Crystal, Space group, Theory, Result
cubic GaTi7N2, Fm-3m, r2SCAN, unit cell volume (40 atoms) 562.8 Å³
B-type Sm2O3, -, BEEF-vdW, unit cell volume (30 atoms) 463.2 Å³
trigonal Sn3Si3Bi, P-3m1, r2SCAN, unit cell volume (14 atoms) 386.5 Å³
cubic IrCa6Sr2, Fm-3m, PET-MAD-S 1.6 (machine-learned potential), unit cell volume (36 atoms) 1497 Å³
tetragonal WTi4, I4/m, SevenNet-l3i5 (machine-learned potential), unit cell volume 165.8 Å³; number of atoms in the cell 10; volume per atom 16.58 Å³
tetragonal ZnCdCu4Si2S8, P-42m, r2SCAN, unit cell volume 296.0 Å³; number of atoms in the cell 16
ThCr2Si2-type Zn2BaAs2, -, HSEsol, unit cell volume (Z = 2) 224.0 Å³
rhombohedral WZrSiN, R3m, LDA, unit cell volume (hexagonal axes) 164.7 Å³; number of formula units Z 3